First-principles data

r2SCAN's bands fitted to HSE06's (with spin-orbit coupling) gives Sc₃InTe₆ (R3, No. 146) (temperature: 900, bands: hse06, carriers: holes, doping: 19) a HSE06+SOC band gap of the bands used of 0.42 eV.
r2SCAN's bands fitted to HSE06's (with spin-orbit coupling) predicts that LiBa₆ScTe₄S₆ (P3̄, No. 147) (temperature: 600, bands: hse06, carriers: electrons, doping: 19) has a HSE06+SOC band gap of the bands used of 0.63 eV.